We ran r²SCAN on MnGd3B7 [Cmcm] and found that its elastic modulus c44 is 141 GPa, its elastic modulus c55 is 150 GPa and its elastic modulus c66 is 144 GPa.

We ran r²SCAN on RhW3Nb4 [Pmmm] and found that its elastic modulus c44 is 124 GPa, its elastic modulus c55 is 70.9 GPa and its elastic modulus c66 is 77.4 GPa.

We ran r²SCAN+rVV10 on GaInS2 [C2/c] and found that its elastic modulus c46 is -4.5 GPa.

When C5H10ErNO8 [P2_1] is calculated with r²SCAN+rVV10, the elastic modulus c46 is 0.8 GPa.

When orthorhombic Ti2La2O7 [Cmc2_1] is calculated with r²SCAN, the elastic modulus c44 is 46.2 GPa, the elastic modulus c55 is 120 GPa and the elastic modulus c66 is 75.4 GPa.

When In2NiTe4 [P1] is calculated with r²SCAN+rVV10, the elastic modulus c11 is 44.7 GPa, the elastic modulus c12 is 28.0 GPa, the elastic modulus c13 is 23.4 GPa, the elastic modulus c22 is 44.3 GPa, the elastic modulus c23 is 24.0 GPa and the elastic modulus c33 is 42.3 GPa.

We ran r²SCAN on In2AuLa8 [C2/m] and found that its elastic modulus c11 is 50.0 GPa, its elastic modulus c12 is 27.6 GPa, its elastic modulus c13 is 26.2 GPa, its elastic modulus c22 is 71.9 GPa, its elastic modulus c23 is 33.0 GPa and its elastic modulus c33 is 62.4 GPa.

We ran r²SCAN on KTeOF3 [P4_2/n] and found that its elastic modulus c11 is 47.7 GPa, its elastic modulus c12 is 14.5 GPa, its elastic modulus c13 is 12.9 GPa, its elastic modulus c33 is 52.1 GPa, its elastic modulus c44 is 9.3 GPa and its elastic modulus c66 is 12.5 GPa.